DFT results

compound  space group  theory  remark  result
TiBa₃O₅  I4/mcm, tetragonal  DFT (PBE)  -  cell volume (Z = 4) 660.4 Å³
InNaSiF₆  P312, trigonal  DFT-LDA  -  unit cell volume 131.5 Å³; number of atoms in the cell 9
NbN  Cm, monoclinic  r2SCAN meta-GGA  -  cell volume 95.58 Å³; number of atoms in the cell 8
NaHS  Pmc2₁, orthorhombic  DFT (PBEsol)  -  unit cell volume (Z = 4) 259.7 Å³
chalcopyrite CdSiAs2  I-42d  r2SCAN meta-GGA  -  volume of the unit cell (16 atoms) 382.6 Å³; volume per atom 23.91 Å³
TaHfN₂  C2, monoclinic  r2SCAN meta-GGA  -  unit-cell volume 355.7 Å³; number of formula units Z 8
Cu3NiO6  Cmmm  r2SCAN meta-GGA  -  unit cell volume 194.4 Å³; number of formula units Z 2
Sb2S2Te  I41md  DFT (PBEsol)  doubtful  volume of the unit cell (20 atoms) 585.0 Å³
GaRhSr  P4/nmm, tetragonal  DFT (PBEsol)  -  unit cell volume 139.2 Å³; number of atoms in the cell 6
SnCaAg₂O₄  P2/m, monoclinic  SevenNet-l3i5 (machine-learned potential)  -  volume of the conventional unit cell (Z = 1) 114.1 Å³
LiHgBiF6  P3  SevenNet-l3i5 (machine-learned potential)  -  cell volume (9 atoms) 115.8 Å³
Cs2NaInBr6  Fm-3m  r2SCAN+rVV10  -  cell volume (40 atoms) 1348 Å³